DFT results

crystal	space group	theory	width of the photon-energy interval showing hyperbolic behaviour [eV]	C*$_{ab}$	lightness L*	colour coordinate a*	CIELAB yellow-blue coordinate b*	smallest principal value of ħω_p [eV]
ThBi$_4$Te	P4/nmm	r2SCAN	0.53	7	87	1	7	2.08